Task: estimate the r2SCAN result for Ni2PtCu in Cmmm.
Answer: absolute value of the spin moment μS at the Ni site (SOC included) 0.65 μ_B, absolute value of the spin moment μS at the Pt site (SOC included) 0.23 μ_B and net μ_spin (SOC) 1.42 μB per formula unit